DFT results

At the DFT-r2SCAN level, K2TlFe3O6 in C2/m shows a unit cell volume of 307.9 Å³ and a number of formula units Z of 2.
According to DFT-r2SCAN, tetragonal ZnRu2O4 in P4_12_12 has a unit cell volume of 307.2 Å³ and a number of formula units Z of 4.
At the DFT-PBEsol level, tetragonal Ba2PbZrO6 in P4/mmm shows a unit cell volume (10 atoms) of 153.3 Å³.
According to HSE12s, tetragonal Eu4As2O in I4/mmm has a unit cell volume (Z = 2) of 377.6 Å³ and a volume per atom of 26.97 Å³.
According to DFT-r2SCAN, tetragonal ZrTiGe in P4/nmm has a unit cell volume of 108.8 Å³ and a number of formula units Z of 2.
According to r2SCAN+rVV10, monoclinic zirconium tetrachloride in P2/c has a unit cell volume (Z = 2) of 271.9 Å³.
At the DFT-HSE06 level, hexagonal Zr3Ti3Al2Si in P-62m shows a unit cell volume of 166.3 Å³ and a number of formula units Z of 1.
According to r2SCAN+SOC, tetragonal Zr4PdAg in I422 has a unit cell volume (12 atoms) of 247.9 Å³.